Computed values

Ir5Pd in Cmmm was studied in DFT-PBEsol, where its cell volume per atom equals 14 A^3/atom.
manganese(II) tetrafluoroborate (Mn(BF₄)₂) in C2/m was studied in DFT-HSE06, where its size of the largest magnetic moment inside any manganese atomic sphere equals 4.31 μ_B.
Within mBJ, Bi₃AgO₆ in P2/m (in the CuBi₃O₆ lattice) (remark: doubtful) is found to have a CBM effective mass of 1.75 m_e.
P-3m1 La2O3(0001) on C2/c Bi2Se3O10(110) was studied in r²SCAN+rVV10, where its interfacial work of separation equals 0.66 J/m2, its d_min (film–substrate) equals 1.99 Å and its interfacial dipole energy equals -0.28 eV.
ZrCu₂Ba₂S₅ in C2/m was studied in DFT-HSE06, where its calculated band gap equals 1.1 eV.
Within vdW-DF-C09, In4B3Sb3As4 in R3m (remark: doubtful: it includes the strain energy of another functional's geometry) is found to have a formation enthalpy of 0.3 eV per atom.
Within r²SCAN with HSE06 band edges, YCo₂ in contact with AlGaN₂(0001) (remark: this method failed its lab check) is found to have a φ_Bn of 0.70 eV and a φ_Bp of 3.48 eV.
Within r²SCAN+rVV10, HI₈ in P1̄ is found to have an electric field gradient V_zz at H of 0.41 ×10²¹ V/m², a η_Q(H) of 0.21, a H NQCC (absolute value) of 0.028 MHz and a maximum hydrogen nuclear quadrupole resonance (NQR) frequency of 0.023 MHz.
Within r²SCAN+rVV10 shifted to the HSE06 gap, GaTlNa₂Br₄ in P2/m is found to have a direct absorption onset at α = 1 μm⁻¹ of 3.72 eV, a calculated offset of the absorption onset above the band gap of 0.24 eV, a direct absorption onset at α = 10 μm⁻¹ of 4.36 eV, a direct contribution to the absorption coefficient at 589 nm of 0.00 per μm and a photovoltaic efficiency limit of a 0.5 μm film from direct optical transitions of 0.5 %.
Within DFT-r2SCAN, Pd9AlIn2 in Immm (+1.6% biaxial strain in the (001) plane) is found to have a softest optical mode frequency at q = 0 (negative if unstable) of 57.61 cm-1.
Within r²SCAN+rVV10 with HSE06 band edges, the Os(101̄0)/MoSSe monolayer (Se side down) contact (remark: this method failed a lab check: a barrier's change between two contacts, against spectra) is found to have a φ_Bn of 0.956 eV and a φ_Bp of 0.991 eV.
ZnIr₂Y₂ in Immm was studied in TASK, where its density of electronic states g(E) within roughly 0.4 eV on either side of the Fermi level equals 0.436 states/eV per atom.
Within r²SCAN + spin-orbit coupling, AuYbSb in P6₃mc (remark: The undoped crystal's own electrons and holes change the coefficient by 10 μV/K or more up to 10²¹ per cm³ at 300 K, up to 10²¹ at 600 K and up to 10²¹ at 900 K, and the second set's often at heavier doping and lower temperature too. Those values, of which some even have their sign reversed, hang on the overlap, and on giving electrons and holes the same relaxation time. r2SCAN can close a real gap) is found to have a relaxation-time-normalized electrical conductivity of the undoped crystal parallel to the a axis at 300 K of 43 ×10¹⁸ per Ω m s, a relaxation-time-normalized electrical conductivity of the undoped crystal parallel to the a axis at 600 K of 69 ×10¹⁸ per Ω m s, a relaxation-time-normalized electrical conductivity of the undoped crystal parallel to the a axis at 900 K of 110 ×10¹⁸ per Ω m s, an undoped electrical conductivity over relaxation time along the c axis at 300 K of 18 ×10¹⁸ per Ω m s, an undoped electrical conductivity over relaxation time along the c axis at 600 K of 26 ×10¹⁸ per Ω m s and an undoped electrical conductivity over relaxation time along the c axis at 900 K of 45 ×10¹⁸ per Ω m s.
SnPdScLi in F4̄3m was studied in DFT-r2SCAN, where its energy above hull (E_hull) equals 0.0 meV atom⁻¹, its E_coh per atom equals 4.07 eV per atom, its density equals 6.72 g/cm3 and its formation enthalpy with spin-orbit coupling equals -0.830 eV per atom.
tetragonal perovskite PTO (under +4.5% shear between [110] and [001]) was studied in DFT-PBEsol (remark: doubtful: it relaxed to a cell whose proportions differ from the given one's by over 8%), where its softest optical mode frequency at q = 0 (negative if unstable) equals 95.15 cm-1.
Within DFT-r2SCAN, Ga₅ScLa₄ in P4/mmm is found to have a volume-specific absorption cross-section σ_abs/V of a small sphere in H₂O (400–700 nm) of 15 μm²/μm³ and a volume-specific absorption cross-section σ_abs/V of a small sphere in H₂O (700–1350 nm) of 4.2 μm²/μm³.